{"formula": "AlB2-type TaB2", "sg": "P6/mmm, no. 191", "xc": "r²SCAN", "superconducting gap [meV]": 2.5, "gap spread [%]": 48, "London penetration depth [nm]": 31, "coherence length [nm]": 39, "Sommerfeld coefficient with phonon enhancement [mJ/(K² mol of formula units)]": 4.6, "states of both spins at Fermi level [per eV per atom]": 0.31}